Computed values

| Compound | Symmetry | Theory | Formation energy [eV per atom] | measured |
|---|---|---|---|---|
| tetragonal Rb₂CaSnPo₄ | I-42m, #121 | r2SCAN+rVV10 | -0.90 | - |
| tetragonal TiTe | P4/nmm, #129 | DFT (r2SCAN) | -0.62 | - |
| hexagonal TcRu₂ | P6₃/mmc, #194 | DFT (r2SCAN) | -0.06 | - |
| trigonal Ta₃NbC₂ | P3m1, #156 | DFT (PBEsol) | -0.64 | - |
| tetragonal CaPbTe₂ | P4/mmm, #123 | r2SCAN+rVV10 | -1.20 | - |
| triclinic CoFeF₆ | P-1, #2 | r2SCAN+U | -2.37 | - |
| cubic PtIn₂ | Fm-3m, #225 | WC | -0.47 | - |
| orthorhombic Gd₁₂Ru₂Cu₃Ag₂ | Imm2, #44 | DFT (r2SCAN) | -0.15 | - |
| cubic CoSi | Fm-3m, #225 | MACE-MPA-0 (machine-learned potential) | 0.12 | CoSi (cubic, P213): formation enthalpy -100.5 kJ/mol |
| rhombohedral Y₂Al₅C₅ | R3m, #160 | DFT (r2SCAN) | -0.35 | - |
| rhombohedral Cr₃ZnC | R-3m, #166 | DFT (r2SCAN) | 0.08 | - |
| rhombohedral Ba₂NCl | R-3m, #166 | PET-OMAD-S (machine-learned potential) | -1.39 | - |